Calculated properties

ensemble Monte Carlo (on r²SCAN's valleys corrected by HSE06) predicts that Cd5P2I4 (Pm) (bands: hse06, direction: fastest, kelvin: 300, field: 100, length: 50) has a transient electron drift velocity averaged over the initial 50 nm at 100 kV/cm of 2.13 10⁷ cm/s and a μe along the field (Monte Carlo) of 340 cm²/Vs.

ensemble Monte Carlo (on r²SCAN's valleys corrected by HSE06) gives monoclinic ordered Mg0.5Cd0.5Te0.75Se0.25 (C2) a transient electron drift velocity averaged over the initial 50 nm at 100 kV/cm of 2.61 10⁷ cm/s and an electron drift velocity vd at E = 100 kV/cm of 0.84 10⁷ cm/s.